When Ni₆TlLuO₈ (Pm3̄) is calculated with PBE+U, the unit cell volume (Z = 1) is 181.1 Å³ and the volume per atom is 11.32 Å³.
When BiLiS₂ (R3̄m) is calculated with PET-OMat-S (machine-learned potential), the cell volume (hexagonal axes, 12 atoms) is 260.6 Å³.